Calculated properties

C$_{10}$H$_{10}$N$_4$NiS$_4$ in C2/c was studied in r2SCAN+rVV10, where its distance to the convex hull equals 249 meV per atom, its cohesive energy equals 4.70 eV/atom and its calculated density equals 1.74 g/cm3.